Calculated properties

- CaAlGeN3 (space group No. 4): r²SCAN+rVV10 unit cell volume (Z = 2) 149.5 Å³
- cubic NbC: PBE unit cell volume (8 atoms) 90.98 Å³
- Li2AgIn (space group No. 216): LDA unit cell volume (16 atoms) 260.8 Å³, volume per atom 16.30 Å³
- GaPaCl5 (space group No. 15): r²SCAN+rVV10 unit cell volume 882.3 Å³, number of atoms in the cell 28, volume per atom 31.51 Å³
- MgYAlGe2 (space group No. 156): HSE06 unit cell volume (Z = 1) 108.9 Å³
- MnC2O6 (space group No. 148): rVV10 unit cell volume (hexagonal axes, Z = 3) 279.5 Å³
- Ni6Zn5In (space group No. 71): r²SCAN unit cell volume (Z = 2) 292.3 Å³
- GdPtIn2 (space group Cmcm): r²SCAN unit cell volume (16 atoms) 356.3 Å³, volume per atom 22.27 Å³
- AlV2O4 (space group I41/amd): r²SCAN+U unit cell volume (Z = 4) 282.5 Å³
- zircon-type DyVO4: rev-vdW-DF2 unit cell volume (Z = 4) 320.6 Å³, volume per atom 13.36 Å³
- Ni2CuSn (space group No. 225): r²SCAN unit cell volume 207.7 Å³, number of formula units Z 4
- InB3P4 (space group No. 115): r²SCAN unit cell volume (8 atoms) 116.2 Å³
- MoAl5 (space group P321): r²SCAN+rVV10 unit cell volume 905.0 Å³, number of formula units Z 10, volume per atom 15.08 Å³
- Ca3BN3 (space group No. 123): AM05 unit cell volume 101.1 Å³, number of atoms in the cell 7
- Cd2BN2Cl (space group No. 15): r²SCAN-L unit cell volume (Z = 4) 420.8 Å³, volume per atom 17.53 Å³
- AlPd2 (space group No. 139): HISS unit cell volume 85.81 Å³, number of atoms in the cell 6, volume per atom 14.30 Å³
- Au4B (space group No. 166): PET-OMAD-S (machine-learned potential) unit cell volume (hexagonal axes, Z = 6) 470.8 Å³
- SrInAlTe4 (space group No. 125): PBEsol unit cell volume (14 atoms) 474.1 Å³
- PbSn2Se3 (space group No. 71): r²SCANh unit cell volume (Z = 2) 338.1 Å³, volume per atom 28.17 Å³
- Tl3VS4 (space group No. 217): AM05 unit cell volume (Z = 2) 426.2 Å³, volume per atom 26.64 Å³
- MgLa4Al (space group No. 123): PBEsol unit cell volume 179.1 Å³, number of formula units Z 1
- LiBeN (space group No. 14): PBEsol unit cell volume (12 atoms) 100.4 Å³, volume per atom 8.364 Å³
- BF3 (space group No. 176): r²SCAN+D4 unit cell volume 99.92 Å³, number of atoms in the cell 8
- La2FeGa10 (space group No. 139): r²SCAN unit cell volume 501.0 Å³, number of formula units Z 2
- Mg4La4BiAs3O2 (space group No. 38): HSE06 unit cell volume (28 atoms) 597.2 Å³
- Ba2MgB2O6 (space group No. 12): PET-OMat-S (machine-learned potential) unit cell volume (22 atoms) 286.7 Å³, volume per atom 13.03 Å³
- Ag4Sn3Se5 (space group C2): PBE unit cell volume 602.6 Å³, number of formula units Z 2
- Li11O4(PO4) (space group No. 111): r²SCAN unit cell volume 174.4 Å³, number of atoms in the cell 20
- Ni3Cu3Sb2 (space group No. 25): PET-OMat-S (machine-learned potential) unit cell volume 109.6 Å³, number of formula units Z 1, volume per atom 13.70 Å³
- Nb3Ir (space group No. 223): PBE unit cell volume (Z = 2) 137.8 Å³
- MgZr2N3 (space group I4/mmm): r²SCAN unit cell volume (Z = 2) 139.0 Å³
- LiY6Ag (space group No. 187): PBE+SOC unit cell volume (8 atoms) 229.6 Å³